r2SCAN+rVV10 run on amorphous 49.3Y₂O₃–26.9ZrO₂–13.4SiO₂–10.4HfO₂ (mol%) (remark: a learned potential made the glass) finished: vibrational contribution to the entropy at 300 K = 2.44 k_B per atom, zero-point vibrational energy = 65.5 meV/atom
r2SCAN+rVV10 run on amorphous Si61H34C5 at 2.059 g/cm³ (remark: a learned potential made the glass; the alloy has partly unmixed) finished: vibrational contribution to the entropy at 300 K = 1.94 k_B per atom, zero-point vibrational energy = 129 meV/atom
r2SCAN+rVV10 run on amorphous Si29Ga8Te63 (remark: a learned potential made the glass) finished: vibrational contribution to the entropy at 300 K = 4.92 k_B per atom, zero-point vibrational energy = 30.4 meV/atom
r2SCAN+rVV10 run on amorphous Ag25Ge9Te66 (remark: a learned potential made the glass) finished: vibrational contribution to the entropy at 300 K = 6.04 k_B per atom, zero-point vibrational energy = 17.1 meV/atom
r2SCAN+rVV10 run on amorphous 51.5In₂O₃–48.5SnO₂ (mol%) (remark: a learned potential made the glass) finished: vibrational contribution to the entropy at 300 K = 2.61 k_B per atom, zero-point vibrational energy = 62.9 meV/atom
r2SCAN+rVV10 run on amorphous Si₇₀C₁₃H₁₂N₅ (ρ = 2.350 g/cm³) (remark: a learned potential made the glass) finished: vibrational contribution to the entropy at 300 K = 1.85 k_B per atom, zero-point vibrational energy = 92.5 meV/atom
r2SCAN+rVV10 run on amorphous Sn₁₃Se₈₇ (remark: a learned potential made the glass) finished: vibrational contribution to the entropy at 300 K = 5.33 k_B per atom, zero-point vibrational energy = 24.0 meV/atom
DFT (r2SCAN) run on amorphous W₆₈Y₂₀Al₁₂ (remark: a learned potential made the glass; the alloy has partly unmixed) finished: vibrational contribution to the entropy at 300 K = 4.51 k_B per atom, zero-point vibrational energy = 27.4 meV/atom